crystal & space group & case & functional & remark & result \\
\hline
In4Al4Se3S5 & Pm & - & HSE06 hybrid DFT & doubtful: it includes the strain energy of another functional's geometry & alloy formation enthalpy from the Pnma parent compounds InAlS$_2$ and InAlSe$_2$ 11.79 meV per atom \\
ordered Mg$_{0.2}$Cd$_{0.8}$Se & I$\bar{4}$ & Cd$_{\mathrm{Mg}}$, in the growth that favours it most & r2SCAN+rVV10 with HSE06 band edges & - & formation energy for E$_F$ in the middle of the band gap -0.01 eV \\
Ba3Sc2S6 & I4/mmm & at 300 K & r2SCAN+rVV10 & - & frequency at 50% cumulative lattice thermal conductivity for 100 nm grains 159 1/cm; frequency at 90% cumulative lattice thermal conductivity for 100 nm grains 297 1/cm \\
CuPt$_6$Pd$_2$ & P$\bar{6}$m2 & - & r2SCAN meta-GGA & - & absolute value of eQV_zz/h at the copper nucleus 7.26 MHz; highest ν$_{NQR}$(Cu) 3.63 MHz \\
NiPdO & P4/mmm & - & r2SCAN meta-GGA & - & shear modulus G 38.4 GPa; Young's modulus (Y) 107 GPa; lateral contraction ratio ν 0.39; density 8.67 g/cm³; B 168 GPa; universal elastic anisotropy (A$_U$) 5.4 \\
Ca$_3$Al$_2$Se$_6$O$_{18}$ & R$\bar{3}$c & - & r2SCAN meta-GGA & - & Ca c-axis RMS displacement at 298 K 0.100 Å; u$_{rms}$ of Ca perpendicular to c at 298 K 0.087 Å; Al c-axis RMS displacement at 298 K 0.086 Å; u$_{rms}$ of Al perpendicular to c at 298 K 0.073 Å; Se c-axis RMS displacement at 298 K 0.085 Å; u$_{rms}$ of Se perpendicular to c at 298 K 0.079 Å \\
Zn2AuInTe4 & Pc & temperature: 300, bands: hse06, carriers: electrons, doping: 19 & AMSET without the carriers' screening of phonons (r2SCAN's bands fitted to HSE06's, with spin-orbit coupling) & - & Seebeck coefficient calculated with AMSET at room temperature and an electron concentration of 10¹⁹ cm⁻³ -70 μV K⁻¹; AMSET power factor at room temperature and optimal electron doping 5.0 μW/(cm K²); n-type PF_max at room temperature (AMSET, best axis) 5.7 μW/(cm K²); AMSET n-type PF_best/PF_worst at room temperature and the optimal doping for the best axis 1.3; maximum n-type thermoelectric figure of merit at room temperature for an assumed κ$_L$ 0.13 \\
Ca3Cu2Si3 & Cmcm & - & r2SCAN meta-GGA & - & shear modulus G 35.9 GPa; Young's modulus (Y) 89.8 GPa; lateral contraction ratio ν 0.25; density 3.29 g/cm³; B 58.6 GPa; universal elastic anisotropy (A$_U$) 0.57 \\
Ti$_2$ZrCaO$_7$ & P$\bar{1}$ & - & r2SCAN meta-GGA & - & C$_{45}$ -0.5 GPa; C$_{46}$ 0.5 GPa; C$_{56}$ -1.5 GPa \\
SnCuOS & P4/nmm & - & r2SCAN+rVV10 & - & electric field gradient V$_{zz}$ at O 5.24 ×10²¹ V/m²; EFG asymmetry parameter η at the O site 0.00; absolute value of eQV_zz/h at the oxygen nucleus 3.25 MHz; highest ν$_{NQR}$(O) 0.974 MHz; electric field gradient V$_{zz}$ at S -1.35 ×10²¹ V/m²; EFG asymmetry parameter η at the S site 0.00 \\
Si$_2$CN$_4$ (100) (Aea2)/Sr$_3$SiO (010) (Pnma) stack & - & - & r2SCAN+rVV10 with HSE06 band edges & - & valence band offset (film relative to the substrate) -3.37 eV; conduction band offset (film relative to the substrate) 1.71 eV \\
Bi$_6$Rh$_7$Ca$_4$ & Im$\bar{3}$m & - & r2SCAN meta-GGA & - & optical absorption per unit volume of a small spherical particle in water between 400 and 700 nm 22 μm²/μm³; optical absorption per unit volume of a small spherical particle in water between 700 and 1350 nm 5.4 μm²/μm³ \\